Calculated properties

Calculations on HoAlO3 perovskite with r2SCAN meta-GGA yield a volumetric mass density of 7.91 g/cc and an E_hull (compound itself excluded from the hull) of -4 meV/atom.

With r2SCAN meta-GGA, we obtain for Ca4GaSi3 (No. 25) a heat of formation of -0.61 eV per atom.

Calculations on FeCoIr4 (Cmc21) with r2SCAN meta-GGA yield a density of states at the Fermi level of 0.99 per eV per atom.

With r2SCAN meta-GGA, we obtain for CsCaCuH4 (No. 11) a C46 of 1.1 GPa.